Calculated properties

Within r²SCAN, ErMn₂Si₂ [I4/mmm] is found to have a plasma frequency of 3.37 eV, a rms Fermi velocity of 4.30 ×10⁵ m/s, a resistivity times mean free path of 18.9 ×10⁻¹⁶ Ω m², a lowest plasma frequency of 3.25 eV, a highest plasma frequency of 3.60 eV and a resistivity times mean free path along best axis of 17.7 ×10⁻¹⁶ Ω m².
Within PBEsol, the CaNi₃B₂ (11-21) surface [P6/mmm] (NM calculation) is found to have a work function of 3.67 eV.